AlVSeS3 in P21/m was studied in r²SCAN+rVV10, where its theoretical band gap equals 0.1 eV.
monoclinic Cs3Pu(PO4)2 in #12 was studied in r2SCAN meta-GGA, where its volume equals 18 Å³ per atom.
Within r2SCAN meta-GGA, tetragonal CaYPt4Si4 in #99 is found to have a states at Fermi level with spin-orbit coupling of 0.41 per eV per atom and a cohesive energy with spin-orbit coupling of 5.61 eV/atom.
tetragonal Mg8Pt in #139 was studied in r2SCAN meta-GGA, where its shear modulus equals 22.1 GPa, its Young's modulus equals 57.8 GPa, its Poisson ratio equals 0.31, its density equals 3.55 g/cm³, its hydrostatic bulk modulus equals 49.6 GPa and its universal anisotropy index equals 12.
monoclinic Ca11Fe2N10 in #8 (at 300 K) was studied in r2SCAN meta-GGA, where its lattice thermal conductivity (a) equals 3.9 W/(m K), its lattice thermal conductivity (b) equals 2.6 W/(m K) and its lattice thermal conductivity (c) equals 2.2 W/(m K).
LaRu2SiP in I4mm was studied in r2SCAN meta-GGA, where its interband ε2 (0.5 eV) equals 18, its interband ε2 (0.75 eV) equals 23, its interband ε2 (1 eV) equals 21, its interband ε2 (1.25 eV) equals 13, its interband ε2 (1.5 eV) equals 13 and its interband ε2 (2 eV) equals 13.
Within r²SCAN+rVV10, Fm-3m ZrO2(111), distorted by relaxation, on Fm-3m TaC(100) (remark: it rests on a soft mode; an idealized interface; this method failed its lab check) is found to have an inverse interface capacitance with relaxed ions of -0.1 m²/F and an added equivalent oxide thickness with relaxed ions of 0.0 Å.
Pt3Ge in Imma was studied in DFT (PBEsol) (remark: doubtful: the average over energy may be far from the value at the Fermi level itself, and can even change the other way), where its density of states within about 0.4 eV of the Fermi level equals 0.331 states/eV per atom.
orthorhombic Cu2AsO5 in #63 was studied in r2SCAN meta-GGA, where its distance to the next valence band of its spin equals 0.00 eV.
hollandite-type RbCr4O8 was studied in r²SCAN+U, where its density equals 4.90 g/cm³.
monoclinic Zn2CrWO6 in #14 was studied in r²SCAN+U, where its electron density of states mass equals 0.81 m_e, its effective density of conduction states at 300 K equals 1.8e+19 per cm³, its distance to the next conduction band of its spin equals 0.49 eV, its distance to the conduction bottom of the other spin equals 0.67 eV, its hole mass equals 3.0 m_e and its hole density of states mass equals 3.4 m_e.
The point defect H_i in orthorhombic CdBeS2 in #33 (in the growth that favours it most) was studied in r²SCAN with HSE06 band edges, where its formation energy with Fermi level at valence band top (charge +1) equals 0.18 eV and its formation energy with Fermi level at valence band top (charge -1) equals 4.58 eV.